Simulation summary

At the r2SCAN meta-GGA level, Ce₂SiS₅ (P2₁/c, monoclinic) shows a VB1–VB2 splitting in the spin channel of the VBM of 0.00 eV and an energy separation between the spin-up and spin-down valence-band maxima of 0.03 eV.

At the r2SCAN meta-GGA level, MgZrPd₂Sb₂ (I-42d, tetragonal) shows a hole polaron coupling constant (Froehlich alpha) of 0.113, a hole polaron binding energy of 3.0 meV, a hole polaron effective mass of 0.28 m_0 and an effective longitudinal optical phonon frequency of 27 meV.

At the r2SCAN meta-GGA level, ScNi₅In₂ (I4/mmm, tetragonal) shows a calculated band-gap energy of 0.00 eV.

At the r2SCAN meta-GGA level, Ba₂Au₆ZnSn (C2/m, monoclinic) shows an imaginary dielectric function ε2 (interband only) at 3 eV of 6.1 and an imaginary dielectric function ε2 (interband only) at 5 eV of 4.5.

At the r2SCAN meta-GGA level, La₃CeCu₂O₈ (Amm2, orthorhombic) shows a degree of spin polarisation around EF of 35.21 % and a maximum local spin moment of 0.178 μ_B.

At the r2SCAN meta-GGA level, AgCuSn (Amm2, orthorhombic) shows a mass density of 8.642 g/cc, a mean NN distance of 2.694 angstrom, a lattice parameter along the a axis of 3.016 angstrom, a cell length b of 2.930 angstrom, a c lattice constant of 12.61 angstrom and a ⟨dNN⟩ (Cu site, 11-fold coordination) of 2.918 angstrom.

According to r2SCAN meta-GGA, AgInGa₅ (P4/mmm, tetragonal) has an elastic stiffness constant C11 of 71.2 GPa, an elastic stiffness constant C12 of 50.0 GPa, an elastic stiffness constant C13 of 42.4 GPa, an elastic stiffness constant C33 of 79.5 GPa, an elastic stiffness constant C44 of 3.4 GPa and an elastic stiffness constant C66 of 3.9 GPa.

According to r2SCAN meta-GGA, Sr₄SnN₄ (P-1, triclinic) has a modulus of elasticity in shear of 34 GPa and a modulus of elasticity in tension of 88 GPa.

According to r2SCAN meta-GGA, Sc₂Mn₃Ge (Ama2, orthorhombic) has a Ge NQCC (absolute value) of 18.4 MHz and a highest nuclear quadrupole resonance frequency of germanium of 3.05 MHz.

At the r2SCAN meta-GGA level, Y₆C₃Te (P2₁/m, monoclinic) shows a bulk modulus B of 76 GPa.

At the r²SCANh level, Zn₈Ta₇VO₂₈ (Cm, monoclinic) (spin polarization neglected) shows a volume of 13.2 Å³ per atom.

According to r²SCAN+U, Gd₂Mo₂O₇ (I4₁/a, tetragonal) has a modulus of elasticity in shear of 90 GPa and a modulus of elasticity in tension of 234 GPa.